Computed values

Q: What does r2SCAN give for tetragonal CuMgO2 in #141 (temp. 600 K)?
A: The median heat-carrier speed in the most thermally conductive direction is 3.0 km s⁻¹ and the median τ of heat-carrying phonons along the κ_max direction is 6.1 ps.

Q: What does r2SCAN give for triclinic ordered Ga0.8125Al0.1875 in #1?
A: The Ga 4s projected DOS at the Fermi level (states/eV per Ga atom) is 0.092, the Ga 4p projected DOS at the Fermi level (states/eV per Ga atom) is 0.23 and the Al 3p projected DOS at the Fermi level (states/eV per Al atom) is 0.19.

Q: What does r2SCAN+U give for layered LiCrO2 in R-3m?
A: The magnetization M is 0.0 μB/atom.

Q: What does optB88-vdW give for rhombohedral NiPbBr6 in #148?
A: The bulk modulus K is 31 GPa.

Task: estimate the HSE06 result for tetragonal Ga4PAs2Sb in #111 (constrained to the Al4PAs2Sb lattice).
Answer: computed smallest valence-to-conduction band gap at the same k-point 0.864 eV

Task: estimate the strained cells' levels (r2SCAN, without spin-orbit coupling) result for 2H-BaNiO3 in P63/mmc (temperature: 900, bands: hse06, carriers: electrons, doping: 19).
Answer: deformation potential Ξ of the conduction band 1.5 eV

Task: estimate the r2SCAN result for tetragonal Y2MoC2 in #136.
Answer: ħω_p (intraband, unscreened) 2.11 eV, smallest principal Drude plasma energy ħω_p 1.90 eV, lowest plasmon energy 16.48 eV, solar absorptivity of the opaque material 53 %, fraction of daylight transmitted by a 10-nm-thick film 36 % and spectral width of the indefinite-permittivity range 0.00 eV

Q: What does r2SCAN with HSE06 band edges give for the hydrogen interstitial (H(i)) in tetragonal LuTaO4 (lutetium orthotantalate) in #88?
A: The transition level (+/−) above Ev is 4.02 eV and the transition level (+/−) below Ec is 1.99 eV.

Q: What does r2SCAN+SOC give for mobile holes (h⁺) in hexagonal Sr4Zn3F14 in #189 (remark: The holes are so heavy that they may hop rather than move in bands, which the calculation assumes)?
A: The Seebeck coefficient at room temperature and a carrier concentration of 1e+18 cm⁻³ is 818 μV/K, the Seebeck coefficient at room temperature and a carrier concentration of 1e+19 cm⁻³ is 620 μV/K, the Seebeck coefficient at room temperature and a carrier concentration of 1e+20 cm⁻³ is 422 μV/K and the Seebeck coefficient at room temperature and a carrier concentration of 1e+21 cm⁻³ is 222 μV/K.

Q: What does r2SCAN give for largely disordered AgLa on amorphous Al2O3 with 2 O/nm² between them (remark: a learned potential made the glass)?
A: The electrode work function (WF) after interface cleavage is 2.727 eV and the unrelaxed W_sep is 3.041 J/m2.

Task: estimate the r2SCAN with HSE06 band edges result for aluminum at the titanium position (AlTi) in normal spinel dimagnesium titanate in #227 (under the most favorable growth conditions for the defect) (remark: further charges may be stable).
Answer: E_form at the VBM (q = -1) 3.46 eV

Q: What does r2SCAN with HSE06 band edges give for nickel at the tellurium position (NiTe) in monoclinic CaTe2O5 in #14 (crystallographic site 4e, x/a = 0.35, y/b = 0.14, z/c = 0.49)?
A: The ZPL position for hole capture by a center of charge -2 is 2.37 eV, the lattice relaxation energy for hole capture by the -2 charge state is 1.10 eV, the ⟨ħω⟩ (h⁺ capture, initial q = -2) is 49 meV, the lower bound on the Huang–Rhys factor S for hole capture in charge state -2 is 22.5, the classical barrier for nonradiative hole capture in charge state -2 is 0.37 eV and the photoluminescence peak energy for radiative recombination of a valence-band hole with the defect in charge state -2 is 1.27 eV.

Q: What does r2SCAN give for tetragonal V5Mo4Ni in #123 (remark: metallic, and in good metals electrons carry most of the heat)?
A: The B/G is 3.34, the longitudinal sound velocity is 6.15 km s⁻¹, the S-wave velocity VS is 2.84 km s⁻¹, the mean sound speed is 3.20 km s⁻¹, the θ_Debye is 396 K and the minimum lattice thermal conductivity κ_min is 1.1 W/mK.

Q: What does PET-MAD-S 1.6 (machine-learned potential) give for Ta7Pt in I4/mmm (-1.5% uniaxial strain along [100], other dimensions held)?
A: The lowest zone-centre optic mode frequency (negative when imaginary) is 99.19 cm⁻¹.

Q: What does r2SCAN give for monoclinic Sc2Pt2GeSi3 in #8?
A: The 44 component of the elastic stiffness tensor in Voigt notation is 91.9 GPa, the 55 component of the elastic stiffness tensor in Voigt notation is 45.2 GPa, the 66 component of the elastic stiffness tensor in Voigt notation is 62.9 GPa, the 15 component of the elastic stiffness tensor in Voigt notation is 8.6 GPa, the 25 component of the elastic stiffness tensor in Voigt notation is -12.8 GPa and the 35 component of the elastic stiffness tensor in Voigt notation is -8.4 GPa.

Task: estimate the r2SCAN result for monoclinic Ag2ZnF5 in #9.
Answer: volume per atom 14 A^3/atom

Q: What does r2SCAN give for Al4SnO7 in Pmn21?
A: The Sn-site Vzz is -19.3 ×10²¹ V/m² and the EFG asymmetry parameter η at the Sn site is 0.01.

Q: What does HSE06 give for hexagonal Ba2Ag2AsP in #187 (remark: without LO-TO splitting)?
A: The highest Γ-point phonon frequency is 196 cm⁻¹.

Task: estimate the r2SCAN+SOC result for monoclinic C8H18N4O3 in #15.
Answer: valence-band spin splitting 0.00 meV, valence-band spin-splitting strength αv 0.00 eV Å, energy separation of the spin-split conduction bands 0.00 meV and SOC-induced spin-splitting parameter α (conduction band) 0.00 eV Å

Q: What does r2SCAN give for monoclinic MnPdO4 in #14?
A: The shear modulus is 117 GPa and the Young's modulus is 298 GPa.

Q: What does r2SCAN give for hexagonal Ba3YbRuIrO9 in #186?
A: The average Bader volume per Ba atom is 22.5 Å3, the average Bader volume per Yb atom is 11.6 Å3, the average Bader volume per Ru atom is 9.7 Å3, the average Bader volume per Ir atom is 11.4 Å3 and the average Bader volume per O atom is 12.8 Å3.

Q: What does r2SCAN give for rhombohedral Na3CrPu3S8 in #166?
A: The computed band-gap energy (incl. SOC) is 0.00 eV.

Q: What does r2SCAN+rVV10 give for C14H12Cl2N2 in P21/c?
A: The energy offset between the first and second valence bands is 0.00 eV.

Q: What does r2SCAN give for tetragonal Y3Co2Ga in #123?
A: The Drude plasma energy ħΩ_p is 3.24 eV, the root-mean-square Fermi velocity is 4.46 ×10⁵ m/s, the electrical resistivity times electron MFP is 22.2 ×10⁻¹⁶ Ω m², the lowest Drude plasma frequency is 0.84 eV, the max. plasma freq. is 3.93 eV and the ρ × λ (best axis) is 15.4 ×10⁻¹⁶ Ω m².

Q: What does HSE06+SOC give for mobile electrons in trigonal CaZn2F6 in #162?
A: The Seebeck coefficient at room temperature and a carrier concentration of 1e+18 cm⁻³ is -414 μV/K, the Seebeck coefficient at room temperature and a carrier concentration of 1e+19 cm⁻³ is -222 μV/K and the Seebeck coefficient at room temperature and a carrier concentration of 1e+20 cm⁻³ is -73 μV/K.

Task: estimate the r2SCAN result for orthorhombic MgSiAsP in #24 (temp. 300 K).
Answer: lattice thermal conductivity 18 W/mK, isotopically pure lattice thermal conductivity 18 W/mK, lattice thermal conductivity at a crystallite size of 100 nm 7.2 W/mK, lattice contribution to the thermal diffusivity 11 mm²/s, CV 1.61 MJ/(m³ K) and heat-capacity-weighted anharmonic phonon linewidth as a percentage of frequency 0.59

Q: What does r2SCAN give for trigonal TlSrIO6 in #163?
A: The computed band gap Eg is 2.2 eV.

Q: What does r2SCAN give for hexagonal Sc2AlB6 in #191?
A: The ΔEf is -0.6 eV per atom.

Q: What does r2SCAN give for a (100) slab of forsterite (dimagnesium silicate) (Mg-terminated, with 2 O beneath, from the bulk band edges)?
A: The surface EA is 0.2 eV.

Q: What does r2SCAN+U give for Ba3MnO5 in I4/mcm?
A: The computed direct gap Eg^dir is 1.42 eV and the computed band-gap energy (incl. SOC) is 1.35 eV.

Task: estimate the r2SCAN+U result for cubic Mg3FeO4 in #221 (remark: the magnetic order is undecided).
Answer: magnetization M 0.0 μB/atom

Task: estimate the r2SCAN result for monoclinic BiInO4 in #13.
Answer: energy offset between the first and second valence bands 0.02 eV